Simulation summary

[r²SCAN+D3] Ba3N in P63/mcm: lowest of the three principal plasma energies = 2.02 eV, flat-surface solar absorptance = 58 %